DFT results

1. HfSiO4(101) [I41/amd]/AlP(110) [F-43m] interface: r2SCAN+rVV10 work of separation W_sep 0.863 J/m^2, closest atomic contact across the interface 1.87 Å, interface dipole potential -1.01 eV
2. Cu2CdSiS4(110) [Pmn21]/RbYS2(10-11) [R-3m] interface: r2SCAN+rVV10 work of separation W_sep 0.547 J/m^2, closest atomic contact across the interface 2.26 Å, interface dipole potential 1.44 eV